Simulation summary

Task: estimate the WC result for CoPdNiSi6 (space group Imm2) (+1.6% uniaxial strain along [010]).
Answer: density of states within about 0.2 eV of the Fermi level 0.184 states/eV per atom

Q: What does r2SCAN meta-GGA give for TaVMoC₂ (space group R3m)?
A: The density of states within about 0.2 eV of the Fermi level is 0.614 states/eV per atom, the shear modulus (Hill average) is 145.0 GPa, the Young's modulus (Hill average) is 370.9 GPa, the elastic constant C11 is 476.9 GPa, the elastic constant C12 is 129.8 GPa and the elastic constant C13 is 212.0 GPa.